{"compound": "BaY₂O₃", "space_group": "#12", "method": "PBEsol", "cell volume V [Å³]": 184.4, "number of formula units Z": 2}